Compound  Space group  Method  Result
HfPtAu  P4/nmm, #129  r2SCAN, harmonic  maximum phonon energy ħω_max (r²SCAN) 177 cm^-1; min. cell-doubling phonon freq. (r2SCAN, imaginary as negative) 37 cm^-1; r2SCAN ratio of the top to the bottom of the first phonon gap (1 if gapless) 1; one-dimensional root-mean-square displacement of platinum at 0 K from r2SCAN 0.03187 Å; average force constant of the Pt atoms from the r2SCAN meta-GGA 122 N/m; one-dimensional root-mean-square displacement of platinum at 298 K from r2SCAN 0.078 Å
SnGe  F$\bar{4}$3m, #216  r2SCAN, harmonic  maximum phonon energy ħω_max (r²SCAN) 236 cm^-1; min. cell-doubling phonon freq. (r2SCAN, imaginary as negative) 46 cm^-1; r2SCAN ratio of the top to the bottom of the first phonon gap (1 if gapless) 1.06; C$_{V}$ per unit volume at 298 K (r²SCAN, harmonic) 1.364 MJ/(m³·K)
Pt3AuBi8  R-3  r2SCAN, harmonic  maximum phonon energy ħω_max (r²SCAN) 141 cm^-1; min. cell-doubling phonon freq. (r2SCAN, imaginary as negative) 30 cm^-1; r2SCAN ratio of the top to the bottom of the first phonon gap (1 if gapless) 1; one-dimensional root-mean-square displacement of platinum at 0 K from r2SCAN 0.03211 Å; average force constant of the Pt atoms from the r2SCAN meta-GGA 131 N/m; one-dimensional root-mean-square displacement of platinum at 298 K from r2SCAN 0.085 Å